Simulation summary

r2SCAN meta-GGA predicts that PSrY2 (space group R-3m) has a density of 3.612 g/cm^3, an average nearest-neighbor distance ⟨dNN⟩ of 3.061 Å, an a of 3.981 Å, a lattice parameter c of 29.78 Å and a ⟨d⟩ from the Sr site to its 12 NNs of 4.062 Å. HSE06+SOC gives Ru3Sb2Zr2 (space group R3m) an intrinsic Seebeck coefficient along the a axis at 900 K of 563 μV/K and a Sc (undoped, 900 K) of 464 μV/K.